Computed values

CoPa2SnO8 (space group Cmmm) was studied in r2SCAN+U, where its formation energy relative to the convex hull equals 66 meV/atom, its mass per unit volume equals 7.84 g/cm3 and its energy of formation including the spin-orbit interaction equals -2.954 eV per atom.